First-principles data

When BiPbSnSbO4Cl2 [Cm, no. 8] (m/n superlattice, m = 2, n = 2) is calculated with MACE-MPA-0 (machine-learned potential), the formation energy is -1.43 eV/atom.
When BiLa4Te3 [Cmmm, no. 65] is calculated with r2SCAN+rVV10, the formation energy is -1.72 eV/atom.
We ran r2SCAN+U on K2BaNpF8 [I-4m2] and found that its formation energy is -3.78 eV/atom.
When SnSc [Cmcm, no. 63] is calculated with DFT (r2SCAN), the formation energy is -0.66 eV/atom.
When Li2HgSiSSe3 [Cm] is calculated with hybrid DFT (HSE06), the formation energy is -0.87 eV/atom.
We ran r2SCAN+U+rVV10 on VRa2Br6 [P2_1/c, no. 14] and found that its formation energy is -2.07 eV/atom.
When Cu2LaSb2O4S2 [I4/mmm, no. 139] is calculated with r2SCAN+rVV10, the formation energy is -1.52 eV/atom.
We ran DFT (r2SCAN) on RhSr2H5 [I4mm, no. 107] and found that its formation energy is -0.67 eV/atom.
We ran revTPSS on CoFeB [P4/mbm, no. 127] and found that its formation energy is -0.32 eV/atom.
We ran DFT (LDA) on La2BaSe4 [Fd-3m, no. 227] (remark: doubtful: it includes the strain energy of another functional's geometry) and found that its formation energy is -1.89 eV/atom.
When SnCd2SiP4 [I-4, no. 82] is calculated with DFT (r2SCAN), the formation energy is -0.23 eV/atom.
We ran DFT (r2SCAN) on Pb2TmSbO6 [C2/c] and found that its formation energy is -2.11 eV/atom.
When NpRa2S4 [Pbam, no. 55] is calculated with r2SCAN+rVV10, the formation energy is -2.12 eV/atom.
We ran DFT (r2SCAN) on ReSrO3 [Cmc2_1, no. 36] and found that its formation energy is -2.30 eV/atom.
We ran DFT (r2SCAN) on Mn5Pd6Sn [P2/m] and found that its formation energy is -0.51 eV/atom.
When Cu2Mg3Se5 [R-3m, no. 166] is calculated with hybrid DFT (HSE06), the formation energy is -0.73 eV/atom.
We ran DFT (r2SCAN) on YCuW2O8 [P-1] and found that its formation energy is -2.46 eV/atom.
When CaCu2O4 [I41/a] is calculated with r2SCAN+U, the formation energy is -1.59 eV/atom.
We ran r2SCAN+D3(BJ) on CdYNS [R-3m, no. 166] and found that its formation energy is -0.97 eV/atom.
When Hf3S2SeTe3 [R3, no. 146] is calculated with optB88-vdW (remark: doubtful: it includes the strain energy of another functional's geometry), the formation energy is -1.27 eV/atom.
When Ta3GeB [Cmcm, no. 63] is calculated with DFT (r2SCAN), the formation energy is -0.55 eV/atom.
When Np3AcRb4O12 [Im-3m, no. 229] is calculated with DFT (r2SCAN), the formation energy is -2.94 eV/atom.
When CaPd2Bi [Fm-3m] is calculated with DFT (r2SCAN), the formation energy is -0.62 eV/atom.
When Y3Ga2InN6 [C2/m] is calculated with r2SCAN+D3(BJ)-ATM, the formation energy is -0.96 eV/atom.
When SnAu2ZnTe4 [I-42m, no. 121] is calculated with r2SCAN+rVV10, the formation energy is -0.15 eV/atom.
When Mn2GaGe [Fm-3m] is calculated with revTPSS, the formation energy is -0.10 eV/atom.
We ran DFT (r2SCAN) on In4SrLi [Cmcm, no. 63] and found that its formation energy is -0.40 eV/atom.
We ran DFT (PBEsol) on SrMgS2O8 [P-3m1] and found that its formation energy is -2.18 eV/atom.
We ran DFT (r2SCAN) on Al2Fe5V [I4/mmm, no. 139] and found that its formation energy is -0.13 eV/atom.
We ran DFT (r2SCAN) on YLaB4C4 [P4/mbm, no. 127] and found that its formation energy is -0.53 eV/atom.
We ran r2SCAN+rVV10 on NaLu6Sn2N9 [P-31m] and found that its formation energy is -1.41 eV/atom.
When zinc-blende boron monoarsenide is calculated with DFT (r2SCAN), the formation energy is -0.10 eV/atom.